Formula	Space group	System	Theory	Result	experimental value
cubic tantalum nitride (100) deposited on orthorhombic nickel monosilicide (111)	-	-	r2SCAN+rVV10	work of separation 2.83 J/m²; shortest distance across 1.94 Å	-
RhPd3Zn4	Pmmm, no. 47	-	r2SCAN	colour CIELAB (L*) 78; colour CIELAB (a*) 2; colour CIELAB (b*) 3; colour CIELAB (C*) 4	-
uranium nitride (UN)	R-3m, no. 166	(01-12)-oriented surface	r2SCAN+rVV10	work function 2.6 eV	UN (Fm-3m): work function 3.1 eV (thermionic emission)
YMgO(BO3)	Pnma, no. 62	-	r2SCAN	strongest infrared line 1199 cm-1; strongest infrared line's intensity 1031 km/mol; total infrared intensity 5306 km/mol; highest polar longitudinal frequency 1376 cm-1	-
sphalerite zinc selenide	-	Se vacancy	DD-RSH-CAM	transition level above valence band (+2/0) 1.78 eV; transition level below conduction band (+2/0) 1.28 eV; transition level above valence band (0/-1) 2.86 eV; transition level below conduction band (0/-1) 0.20 eV; transition level above valence band (-1/-2) 2.99 eV; transition level below conduction band (-1/-2) 0.06 eV	-
X2-LSO (10-1)	C2/c, no. 15	top layer O, then O and Lu, from the bulk band edges	HSE06	surface ionization energy 8.3 eV	-
TaSnSi4CGe5	R3	-	PBEsol	reflectance at 589 nm 56.39 %; refractive index at 589 nm 3.987; extinction coefficient at 589 nm 3.421; refractive index at 193 nm 0.879; extinction coefficient at 193 nm 2.509	-
RbK2PtO4	I-4m2, no. 119	-	r2SCAN	sizes of spin moments (with spin-orbit coupling, Pt) 0.81 μB; sizes of spin moments (with spin-orbit coupling, O) 0.38 μB	-